Compound  Symmetry  Functional  Conventional cell volume (24 atoms) [Å³]  Volume per atom [Å³]
Y6Cu2AlIn3  I4mm  HISS  583.0  24.29